DFT results

Crystal & Symmetry & Theory & Result \\
\hline
perovskite NaSbO$_{3}$ & - & Boltzmann equation in r2SCAN & relative coherence contribution to the lattice thermal conductivity at 300 K (BTE, r2SCAN) 6.66 %; ratio of maximum to minimum directional lattice thermal conductivity at 300 K from the Boltzmann transport equation with the r2SCAN functional 1.11; κ$_{lat}$ along the lowest-conductivity axis (T = 300 K, r²SCAN) 8.03 W/(m K); mean fractional phonon linewidth at T = 300 K from r²SCAN Boltzmann transport calculations 1.55 %; direction-averaged lattice contribution to the thermal conductivity at 300 K from Boltzmann transport theory at the r2SCAN level 8.34 W/(m K) \\
Na$_{3}$HTe & P6$_{3}$/mmc, hexagonal & Boltzmann equation in r2SCAN & relative coherence contribution to the lattice thermal conductivity at 300 K (BTE, r2SCAN) 18.00 %; ratio of maximum to minimum directional lattice thermal conductivity at 300 K from the Boltzmann transport equation with the r2SCAN functional 1.59; smallest principal value of the lattice thermal conductivity tensor at 300 K from the Boltzmann transport equation with r²SCAN 1.05 W/(m K); mean fractional phonon linewidth at T = 300 K from r²SCAN Boltzmann transport calculations 4.90 %; direction-averaged lattice contribution to the thermal conductivity at 300 K from Boltzmann transport theory at the r2SCAN level 1.25 W/(m K) \\
Pt$_{16}$Sn$_{16}$S$_{15}$ & R3, rhombohedral & Boltzmann equation in r2SCAN & relative coherence contribution to the lattice thermal conductivity at 300 K (BTE, r2SCAN) 2.68 %; ratio of maximum to minimum directional lattice thermal conductivity at 300 K from the Boltzmann transport equation with the r2SCAN functional 1.27; smallest principal value of the lattice thermal conductivity tensor at 300 K from the Boltzmann transport equation with r²SCAN 5.02 W/(m K); mode-averaged phonon linewidth normalized by frequency at 300 K with the r2SCAN meta-GGA 0.5 %; isotropic average of the lattice thermal conductivity at 300 K at the r2SCAN level 5.47 W/(m K) \\
chalcopyrite MgSiAs$_{2}$ & I-42d, tetragonal & Boltzmann equation in r2SCAN & relative coherence contribution to the lattice thermal conductivity at 300 K (BTE, r2SCAN) 0.61 %; ratio of maximum to minimum directional lattice thermal conductivity at 300 K from the Boltzmann transport equation with the r2SCAN functional 1.02; smallest principal value of the lattice thermal conductivity tensor at 300 K from the Boltzmann transport equation with r²SCAN 20.99 W/(m K); mean fractional phonon linewidth at T = 300 K from r²SCAN Boltzmann transport calculations 0.53 %; direction-averaged lattice contribution to the thermal conductivity at 300 K from Boltzmann transport theory at the r2SCAN level 21.14 W/(m K); isotropically averaged lattice contribution to the thermal conductivity for a crystallite size of 50 nm at 300 K (DFT, r2SCAN) 6.2 W/(m K) \\
GeSi2S6 & C2/c & Boltzmann equation in r2SCAN & relative coherence contribution to the lattice thermal conductivity at 300 K (BTE, r2SCAN) 7.03 %; ratio of maximum to minimum directional lattice thermal conductivity at 300 K from the Boltzmann transport equation with the r2SCAN functional 1.25; κ$_{lat}$ along the lowest-conductivity axis (T = 300 K, r²SCAN) 2.74 W/(m K); mean fractional phonon linewidth at T = 300 K from r²SCAN Boltzmann transport calculations 1.45 %; direction-averaged lattice contribution to the thermal conductivity at 300 K from Boltzmann transport theory at the r2SCAN level 3.03 W/(m K) \\
Sc$_{3}$AlO$_{6}$ & R-3, rhombohedral & Boltzmann equation in r2SCAN & relative coherence contribution to the lattice thermal conductivity at 300 K (BTE, r2SCAN) 4.49 %; ratio of maximum to minimum directional lattice thermal conductivity at 300 K from the Boltzmann transport equation with the r2SCAN functional 1.13; κ$_{lat}$ along the lowest-conductivity axis (T = 300 K, r²SCAN) 16.1 W/(m K); mean fractional phonon linewidth at T = 300 K from r²SCAN Boltzmann transport calculations 1.11 %; direction-averaged lattice contribution to the thermal conductivity at 300 K from Boltzmann transport theory at the r2SCAN level 17.51 W/(m K) \\
Ca$_{3}$SnSe$_{4}$ & P4/mmm, tetragonal & Boltzmann equation in r2SCAN+rVV10 & relative coherence contribution to the lattice thermal conductivity at 300 K (BTE, r2SCAN) 5.29 %; ratio of maximum to minimum directional lattice thermal conductivity at 300 K from the Boltzmann transport equation with the r2SCAN functional 2.12; smallest principal value of the lattice thermal conductivity tensor at 300 K from the Boltzmann transport equation with r²SCAN 2.49 W/(m K); mean fractional phonon linewidth at T = 300 K from r²SCAN Boltzmann transport calculations 2.49 %; direction-averaged lattice contribution to the thermal conductivity at 300 K from Boltzmann transport theory at the r2SCAN level 4.35 W/(m K) \\
BeHgSn2As4 & I-42m & Boltzmann equation in r2SCAN+rVV10 & relative coherence contribution to the lattice thermal conductivity at 300 K (BTE, r2SCAN) 1.10 %; ratio of maximum to minimum directional lattice thermal conductivity at 300 K from the Boltzmann transport equation with the r2SCAN functional 1.43; smallest principal value of the lattice thermal conductivity tensor at 300 K from the Boltzmann transport equation with r²SCAN 4.68 W/(m K); mean fractional phonon linewidth at T = 300 K from r²SCAN Boltzmann transport calculations 1.07 %; average κ$_{lat}$ (r2SCAN+vdW, 300 K) 6 W/(m K) \\
La2W3O12 & C2/c & Boltzmann equation in r2SCAN & relative coherence contribution to the lattice thermal conductivity at 300 K (BTE, r2SCAN) 21.31 %; mode-averaged phonon linewidth normalized by frequency at 300 K with the r2SCAN meta-GGA 2.9 % \\
BaGaIO6 & P312 & Boltzmann equation in r2SCAN & relative coherence contribution to the lattice thermal conductivity at 300 K (BTE, r2SCAN) 2.52 %; ratio of maximum to minimum directional lattice thermal conductivity at 300 K from the Boltzmann transport equation with the r2SCAN functional 1.60; smallest principal value of the lattice thermal conductivity tensor at 300 K from the Boltzmann transport equation with r²SCAN 4.41 W/(m K); mean fractional phonon linewidth at T = 300 K from r²SCAN Boltzmann transport calculations 1.62 %; isotropic average of the lattice thermal conductivity at 300 K at the r2SCAN level 6.17 W/(m K) \\
Al$_{4}$SnSb$_{2}$Te & I-42m, tetragonal & Boltzmann equation in r2SCAN+rVV10 & relative coherence contribution to the lattice thermal conductivity at 300 K (BTE, r2SCAN) 0.46 %; ratio of maximum to minimum directional lattice thermal conductivity at 300 K from the Boltzmann transport equation with the r2SCAN functional 1.16; smallest principal value of the lattice thermal conductivity tensor at 300 K from the Boltzmann transport equation with r²SCAN 24.33 W/(m K); mean fractional phonon linewidth at T = 300 K from r²SCAN Boltzmann transport calculations 0.44 %; average κ$_{lat}$ (r2SCAN+vdW, 300 K) 26.9 W/(m K) \\
Ba$_{2}$CdGe$_{2}$O$_{7}$ & P-42$_{1}$m, tetragonal & Boltzmann equation in r2SCAN & relative coherence contribution to the lattice thermal conductivity at 300 K (BTE, r2SCAN) 22.57 %; ratio of maximum to minimum directional lattice thermal conductivity at 300 K from the Boltzmann transport equation with the r2SCAN functional 1.20; smallest principal value of the lattice thermal conductivity tensor at 300 K from the Boltzmann transport equation with r²SCAN 1.15 W/(m K); mean fractional phonon linewidth at T = 300 K from r²SCAN Boltzmann transport calculations 4.90 %; isotropic average of the lattice thermal conductivity at 300 K at the r2SCAN level 1.31 W/(m K) \\
ordered Mg$_{0.25}$Cd$_{0.75}$S & P-43m, cubic & Boltzmann equation in r2SCAN & relative coherence contribution to the lattice thermal conductivity at 300 K (BTE, r2SCAN) 2.00 %; ratio of maximum to minimum directional lattice thermal conductivity at 300 K from the Boltzmann transport equation with the r2SCAN functional 1.00; κ$_{lat}$ along the lowest-conductivity axis (T = 300 K, r²SCAN) 8.84 W/(m K); mean fractional phonon linewidth at T = 300 K from r²SCAN Boltzmann transport calculations 1.40 %; direction-averaged lattice contribution to the thermal conductivity at 300 K from Boltzmann transport theory at the r2SCAN level 8.84 W/(m K) \\
HoBO3 & R-3c & Boltzmann equation in r2SCAN & relative coherence contribution to the lattice thermal conductivity at 300 K (BTE, r2SCAN) 5.00 %; ratio of maximum to minimum directional lattice thermal conductivity at 300 K from the Boltzmann transport equation with the r2SCAN functional 1.03; smallest principal value of the lattice thermal conductivity tensor at 300 K from the Boltzmann transport equation with r²SCAN 5.55 W/(m K); mean fractional phonon linewidth at T = 300 K from r²SCAN Boltzmann transport calculations 2.20 %; direction-averaged lattice contribution to the thermal conductivity at 300 K from Boltzmann transport theory at the r2SCAN level 5.60 W/(m K) \\
TaNbO4 & C2/m & Boltzmann equation in r2SCAN & relative coherence contribution to the lattice thermal conductivity at 300 K (BTE, r2SCAN) 1.88 %; ratio of maximum to minimum directional lattice thermal conductivity at 300 K from the Boltzmann transport equation with the r2SCAN functional 1.65; smallest principal value of the lattice thermal conductivity tensor at 300 K from the Boltzmann transport equation with r²SCAN 8.97 W/(m K); mean fractional phonon linewidth at T = 300 K from r²SCAN Boltzmann transport calculations 1.14 %; isotropic average of the lattice thermal conductivity at 300 K at the r2SCAN level 11.3 W/(m K) \\
Zn$_{3}$TeS$_{2}$ & Cc, monoclinic & Boltzmann equation in r2SCAN & relative coherence contribution to the lattice thermal conductivity at 300 K (BTE, r2SCAN) 1.07 %; ratio of maximum to minimum directional lattice thermal conductivity at 300 K from the Boltzmann transport equation with the r2SCAN functional 1.18; smallest principal value of the lattice thermal conductivity tensor at 300 K from the Boltzmann transport equation with r²SCAN 12.56 W/(m K); mean fractional phonon linewidth at T = 300 K from r²SCAN Boltzmann transport calculations 1.69 %; direction-averaged lattice contribution to the thermal conductivity at 300 K from Boltzmann transport theory at the r2SCAN level 13.57 W/(m K) \\
ordered Mg$_{0.5}$Hg$_{0.25}$Zn$_{0.25}$Se & I-42m, tetragonal & Boltzmann equation in r2SCAN & relative coherence contribution to the lattice thermal conductivity at 300 K (BTE, r2SCAN) 3.66 %; ratio of maximum to minimum directional lattice thermal conductivity at 300 K from the Boltzmann transport equation with the r2SCAN functional 1.23; smallest principal value of the lattice thermal conductivity tensor at 300 K from the Boltzmann transport equation with r²SCAN 2.22 W/(m K); mean fractional phonon linewidth at T = 300 K from r²SCAN Boltzmann transport calculations 1.92 %; isotropic average of the lattice thermal conductivity at 300 K at the r2SCAN level 2.56 W/(m K) \\